Crystal & Symmetry & Case & Method & Remark & Result \\
\hline
half-Heusler YNiSb & - & Te$_\text{Sb}$ defect & HSE06 & further charges may be stable & transition level above valence band (+1/0) 0.41 eV; transition level below conduction band (+1/0) 0.03 eV \\
C$_2$H$_9$BKN & P2$_1$/c, No. 14 & V$_\text{B}$ defect & DD-RSH-CAM & - & transition level above valence band (+1/0) 4.77 eV; transition level below conduction band (+1/0) 2.75 eV; transition level above valence band (0/-1) 5.79 eV; transition level below conduction band (0/-1) 1.72 eV \\
calcium silicon nitride & Pbca, No. 61 & Si$_\text{N}$ defect, site 8c at 0.15 0.72 0.04 & HSE06 & further charges may be stable & transition level above valence band (+3/+1) 1.48 eV; transition level below conduction band (+3/+1) 3.27 eV; transition level above valence band (+1/0) 1.66 eV; transition level below conduction band (+1/0) 3.09 eV; transition level above valence band (0/-1) 2.31 eV; transition level below conduction band (0/-1) 2.44 eV \\
SrZn$_2$As$_2$ & P$\bar{3}$m1, No. 164 & Fe$_\text{Zn}$ defect & r²SCAN with HSE06 band edges & - & transition level above valence band (+1/0) 0.17 eV; transition level below conduction band (+1/0) 0.97 eV; transition level above valence band (0/-1) 0.85 eV; transition level below conduction band (0/-1) 0.29 eV \\
Sr$_2$CaBN$_3$ & P4/mmm, No. 123 & La$_\text{Sr}$ defect & r²SCAN with HSE06 band edges & - & transition level above valence band (+1/0) 1.70 eV; transition level below conduction band (+1/0) 0.00 eV \\
strontium metaborate & Pbcn, No. 60 & Ge$_\text{B}$ defect & r²SCAN with HSE06 band edges & further charges may be stable & transition level above valence band (+1/-1) 3.21 eV; transition level below conduction band (+1/-1) 3.62 eV \\
AgBiF$_4$ & P4/mmm, No. 123 & Zr$_\text{Bi}$ defect & HSE06 & - & transition level above valence band (+1/0) 3.81 eV; transition level below conduction band (+1/0) 0.00 eV \\
amorphous lanthanum-aluminum-oxygen (20 at.% La, 20 at.% Al and 60 at.% O) & - & Ag$_\text{i}$ defect, mean over sites & HSE06 & this method failed its lab check; a learned potential made the glass & transition level above valence band (0/-1) 3.69 eV; transition level below conduction band (0/-1) 1.58 eV; transition level above valence band (+1/-1) 3.89 eV; transition level below conduction band (+1/-1) 1.38 eV \\
wurtzite zinc monoxide & - & N$_\text{O}$ defect & PBE0 & the host may rearrange around N_O(+3) & transition level above valence band (+3/0) 0.86 eV \\
RbLiHfS$_3$ & Cmcm, No. 63 & Li$_\text{Hf}$ defect & r²SCAN with HSE06 band edges & further charges may be stable & transition level above valence band (-1/-3) 1.04 eV; transition level below conduction band (-1/-3) 1.47 eV \\
lithium hexathiohypodiphosphate & P$\bar{3}$m1, No. 164 & As$_\text{S}$ defect, site 6i at 0.23 0.77 0.24 & HSE06 & - & transition level above valence band (0/-1) 1.77 eV; transition level below conduction band (0/-1) 1.95 eV \\
cubic ZnIn2S4 & Fd-3m & Ni on Zn's site & r²SCAN with HSE06 band edges & - & transition level above valence band (+3/+1) 0.12 eV; transition level below conduction band (+3/+1) 2.24 eV; transition level above valence band (+1/0) 0.55 eV; transition level below conduction band (+1/0) 1.81 eV; transition level above valence band (0/-1) 1.89 eV; transition level below conduction band (0/-1) 0.47 eV \\